Simulation summary

r2SCAN gives TaMoSi$_{2}$N$_{5}$ [P3m1, trigonal] a cell volume of 96.66 Å³ and a number of formula units Z of 1. r2SCAN predicts that Fe$_{2}$MnSi [P4/mmm, tetragonal] has a cell volume of 46.56 Å³ and a number of formula units Z of 1. MACE-MPA-0 (machine-learned potential) gives Lu2PtCoC2 [Pmmm] a cell volume of 91.38 Å³ and a number of atoms in the cell of 6. r2SCAN+rVV10 predicts that CsLi$_{11}$TaSb$_{3}$S$_{16}$ [P-1, triclinic] has a cell volume of 1501 Å³, a number of formula units Z of 2 and a volume per atom of 23.46 Å³. CHGNet 0.3.0 (machine-learned potential) gives SnSi$_{7}$ [P3m1, trigonal] a cell volume of 176.9 Å³, a number of formula units Z of 1 and a volume per atom of 22.11 Å³. PBEsol predicts that RbTlS [R3m] has a cell volume (hexagonal axes) of 297.6 Å³ and a number of atoms in the cell of 9. GFN1-xTB (tight binding) gives SnGe [P2/c, monoclinic] a cell volume of 81.21 Å³ and a number of formula units Z of 2. PET-OMat-S (machine-learned potential) predicts that NpAlGa [P3m1, trigonal] has a cell volume of 227.5 Å³ and a number of formula units Z of 4. r2SCAN+rVV10 predicts that Ba$_{3}$Mn$_{9}$Sb$_{2}$As$_{6}$ [I4mm, tetragonal] has a cell volume of 911.2 Å³ and a number of atoms in the cell of 40. r2SCAN predicts that inverse spinel Fe$_{2}$TiO$_{4}$ [Imma, orthorhombic] has a cell volume (28 atoms) of 303.2 Å³. PET-OMat-S (machine-learned potential) gives BaGd2NiO5 [Immm] a cell volume of 260.0 Å³ and a number of atoms in the cell of 18. PBEsol predicts that Nb$_{3}$Se$_{4}$ [P6$_{3}$/m, hexagonal] has a cell volume (Z = 2) of 296.2 Å³. r2SCAN predicts that ScIr$_{3}$B$_{2}$ [P6/mmm, hexagonal] has a cell volume of 77.10 Å³ and a number of atoms in the cell of 6. r2SCAN gives Hf$_{5}$Al$_{2}$C$_{3}$ [R-3m, rhombohedral] a cell volume (hexagonal axes) of 473.1 Å³, a number of formula units Z of 3 and a volume per atom of 15.77 Å³. r2SCAN+D3(BJ) predicts that ZrTiSe6 [P-1] has a cell volume of 364.8 Å³, a number of formula units Z of 2 and a volume per atom of 22.80 Å³. PET-OMAD-S (machine-learned potential) gives Cu$_{3}$Sn [P6$_{3}$/mmc, hexagonal] a cell volume of 110.6 Å³ and a number of atoms in the cell of 8. OFR2 gives cubic YOF [F-43m] a cell volume of 153.2 Å³, a number of formula units Z of 4 and a volume per atom of 12.77 Å³. rev-vdW-DF2 gives TeBr2 [P1] a cell volume of 198.8 Å³ and a number of atoms in the cell of 6. HSE06 gives OsB$_{4}$ [I4$_{1}$/acd, tetragonal] a cell volume (40 atoms) of 313.6 Å³ and a volume per atom of 7.840 Å³. SevenNet-l3i5 (machine-learned potential) predicts that LiZrNbCo [Pmm2, orthorhombic] (remark: doubtful: it relaxed to a cell whose proportions differ from the given one's by over 8%) has a cell volume (Z = 2) of 133.7 Å³. HISS gives In$_{5}$SiS$_{4}$ [I4/m, tetragonal] (remark: doubtful: this method may have relaxed the cell to another structure than the given one) a cell volume of 452.3 Å³ and a number of formula units Z of 2. r2SCAN predicts that Ti$_{2}$NbMoCo$_{4}$Al$_{4}$ [Cm, monoclinic] has a cell volume (24 atoms) of 323.8 Å³ and a volume per atom of 13.49 Å³. r2SCAN+rVV10 gives NiPS3 [C2/m] a cell volume of 370.2 Å³ and a number of atoms in the cell of 20. r2SCAN predicts that EuYbCd$_{2}$Sn$_{2}$ [P3m1, trigonal] has a cell volume (Z = 1) of 160.1 Å³. revPBE gives B2 RuAl [Pm-3m] a cell volume (Z = 1) of 27.52 Å³. r2SCAN predicts that Mg$_{4}$ZnSe$_{5}$ [R-3m, rhombohedral] has a cell volume (hexagonal axes) of 602.4 Å³ and a number of formula units Z of 3. SOGGA11 predicts that Sc$_{3}$ZrPd$_{2}$ [P4/mmm, tetragonal] has a cell volume (Z = 1) of 123.5 Å³. PET-OMat-S+D3(BJ) (machine-learned potential) predicts that MnBi$_{2}$Se$_{2}$Te$_{2}$ [R3m, rhombohedral] has a cell volume (hexagonal axes) of 592.2 Å³ and a number of formula units Z of 3. HSE06 gives Nb$_{11}$Ru [Immm, orthorhombic] a cell volume (Z = 2) of 416.5 Å³. PBEsol predicts that Pb$_{3}$ZnSe$_{3}$Te [R3m, rhombohedral] has a cell volume (hexagonal axes) of 642.3 Å³ and a number of atoms in the cell of 24. r2SCAN gives Zn3O2 [Pmc21] a cell volume of 877.1 Å³, a number of formula units Z of 14 and a volume per atom of 12.53 Å³. GFN1-xTB (tight binding) predicts that alpha-Si3N4 [P31c] has a cell volume (28 atoms) of 320.1 Å³.